Simulation summary

L10 PtNi (space group P4/mmm) / DFT (PBE) / total magnetic moment 1.06 μB/formula unit
BaCeN2 (space group R-3m) / r2SCAN meta-GGA / magnetic moment 0.00 μB/formula unit